First-principles data

At the r2SCAN + spin-orbit coupling level, V2FeNi (P4/mmm) shows a spin magnetisation of 0.41 T.
At the r2SCAN + spin-orbit coupling level, CuPd4Fe3 (P4/mmm, No. 123) shows a spin magnetisation of 1.16 T.
At the r2SCAN + spin-orbit coupling level, Ir3Fe3Si2 (R3m, No. 160) shows a spin magnetisation of 1.20 T.
According to r2SCAN + spin-orbit coupling, Co7Mo6 μ phase has a spin magnetisation of 0.81 T.